## copper tungsten oxide (Cu₃WO₆) [Pa-3, No. 205]
hybrid DFT (HSE06) results
calculated VBM–CBM gap: 3.4 eV